Rb2Y2TeSe3 in P3m1 / r²SCAN+rVV10 shifted to the HSE06 gap / RI (long-wavelength limit) 2.32 / optical dielectric constant 5.38 / refractive index n (λ = 589 nm) 2.50 / optical anisotropy Δn in the long-wavelength limit 0.107 / birefringence value (Δn) at λ = 589 nm 0.174 / direct absorption edge (α = 1 μm⁻¹) 2.91 eV
groatite (CaH₂Mn₂NaO₁₂P₃), calculated at 600 K / r²SCAN+U / phonon thermal conductivity 1.6 W/mK / lattice contribution to thermal conductivity in the isotopically pure limit 1.6 W/mK / polycrystalline lattice thermal conductivity (100 nm grain size) 1.5 W/mK / lattice component of thermal diffusivity 0.52 mm²/s / constant-volume volumetric heat capacity ρc_v 3.07 MJ/(m³ K) / heat-capacity-weighted relative anharmonic linewidth (% of phonon frequency) 7.4
HgLaSSb in R-3m, No. 166, (0001) in-plane biaxial strain of -3.6% / PBEsol / energy relative to the unstrained structure 29.20 meV atom⁻¹ / average in-plane stress (σ_xx + σ_yy)/2 (tensile > 0) -4.699 GPa
ordered CdPbS₀.₅SeTe₀.₅ in Amm2, No. 38 / PBEsol / m_e* 0.52 m_0
Np₂Rh₂Sn in P4/mbm, No. 127, +3% strain along [001], no Poisson relaxation / rVV10 / net magnetization 1.35 μB/atom
Cr₂MnO₈W in Cmmm, No. 65 / r²SCAN+U / C44 108 GPa / C55 160 GPa / C66 41.6 GPa
CoNi6Pd in Fm-3m / r2SCAN / E_f 0.03 eV atom⁻¹
CoMn4O8 in C2/m, at 600 K / r²SCAN+U / phonon thermal conductivity 5.2 W/mK / lattice contribution to thermal conductivity in the isotopically pure limit 5.2 W/mK / polycrystalline lattice thermal conductivity (100 nm grain size) 4.4 W/mK / lattice component of thermal diffusivity 1.5 mm²/s / constant-volume volumetric heat capacity ρc_v 3.37 MJ/(m³ K) / heat-capacity-weighted relative anharmonic linewidth (% of phonon frequency) 3.1
In₉Mg₃Sr in C2/m, No. 12 / r2SCAN / optical dielectric constant (real part, 633 nm) -26 / ε_2 at 633 nm 26
Mn4Rh3Pt in P4/mmm / r2SCAN / V/N 13.9 Å³ per atom
Ba2Si5N8 in Pmn21, C on N's site, site 2a at 0 0.58 0.1, in the growth that favours it most / r²SCAN with HSE06 band edges (remark: further charges may be stable) / formation energy at the VBM for charge state 0 1.56 eV / formation energy at the VBM for charge state -1 3.00 eV
MoSi2N4 on MoSTe / r²SCAN+rVV10 with HSE06 band edges / CBO (MoSi₂N₄ − MoSTe) -0.382 eV
ordered K₀.₅Na₀.₅CdAs in P4mm, No. 99 / r2SCAN / lattice parameter a 4.485 angstrom / unit cell dimension c 7.720 angstrom / ρ 4.671 g/cm3 / average nearest-neighbor distance ⟨d_NN⟩ 2.955 angstrom / average distance between As and its 4 nearest neighbours 2.798 angstrom
CdHg₂S₂Se in Imm2, No. 44 / r²SCAN+rVV10 / E_f -0.39 eV atom⁻¹
Cl₂Mn₃O₈Sr₄ in I4/mmm, No. 139 / r²SCAN+U+rVV10 / theoretical electronic band gap 0.63 eV
ordered CdTe₀.₂S₀.₈ in I-4m2, No. 119, Cr on the Cd site (Cr(Cd)), 2a site at x = 0, y = 0, z = 0, growth conditions giving the lowest defect formation energy / r²SCAN+rVV10 with HSE06 band edges / formation energy for E_F in the middle of the band gap 0.93 eV